According to DFT (r2SCAN), GaSn3Zr5 (P6_3/mcm) (remark: metallic, and in good metals electrons carry most of the heat) has a Pugh ratio (K/G) of 1.53, a longitudinal sound velocity of 5.33 km s⁻¹, a transverse sound velocity of 3.15 km s⁻¹, a mean acoustic wave velocity of 3.49 km s⁻¹, a TD of 374 K and a minimal lattice thermal conductivity (k_min) of 0.84 W/mK. At the DFT (r2SCAN) level, As4HfPd4TiZr (Pm) (remark: metallic, and in good metals electrons carry most of the heat) shows a Pugh ratio (K/G) of 2.43, a longitudinal sound velocity of 4.86 km s⁻¹, a transverse sound velocity of 2.50 km s⁻¹, a mean acoustic wave velocity of 2.80 km s⁻¹, a TD of 321 K and a minimal lattice thermal conductivity (k_min) of 0.81 W/mK. At the DFT (r2SCAN) level, Cr2O8RbSc (C2/m) shows a Pugh ratio (K/G) of 1.74, a longitudinal sound velocity of 3.89 km s⁻¹, a transverse sound velocity of 2.22 km s⁻¹, a mean acoustic wave velocity of 2.47 km s⁻¹, a TD of 285 K and a minimal lattice thermal conductivity (k_min) of 0.70 W/mK. According to r2SCAN+rVV10, C18H18Cl2N2O2 (P-1) has a Pugh ratio (K/G) of 2.99, a longitudinal sound velocity of 3.44 km s⁻¹, a transverse sound velocity of 1.65 km s⁻¹, a mean acoustic wave velocity of 1.86 km s⁻¹, a TD of 261 K and a minimal lattice thermal conductivity (k_min) of 0.83 W/mK. According to DFT (r2SCAN), Ca2PtZn7 (P-4m2) (remark: metallic, and in good metals electrons carry most of the heat) has a Pugh ratio (K/G) of 3.51, a longitudinal sound velocity of 3.83 km s⁻¹, a transverse sound velocity of 1.74 km s⁻¹, a mean acoustic wave velocity of 1.96 km s⁻¹, a TD of 222 K and a minimal lattice thermal conductivity (k_min) of 0.59 W/mK. According to DFT (r2SCAN), L12 Ni3Pd (remark: metallic, and in good metals electrons carry most of the heat) has a Pugh ratio (K/G) of 2.33, a longitudinal sound velocity of 5.69 km s⁻¹, a transverse sound velocity of 2.97 km s⁻¹, a mean acoustic wave velocity of 3.32 km s⁻¹, a TD of 435 K and a minimal lattice thermal conductivity (k_min) of 1.3 W/mK. At the r2SCAN+rVV10 level, GeK2Se3 (P-1) shows a Pugh ratio (K/G) of 2.10, a longitudinal sound velocity of 2.90 km s⁻¹, a transverse sound velocity of 1.57 km s⁻¹, a mean acoustic wave velocity of 1.75 km s⁻¹, a TD of 166 K and a minimal lattice thermal conductivity (k_min) of 0.34 W/mK. According to DFT (r2SCAN), Sr2Al2O5 (Ima2) has a Pugh ratio (K/G) of 2.19, a longitudinal sound velocity of 7.00 km s⁻¹, a transverse sound velocity of 3.73 km s⁻¹, a mean acoustic wave velocity of 4.16 km s⁻¹, a TD of 535 K and a minimal lattice thermal conductivity (k_min) of 1.5 W/mK.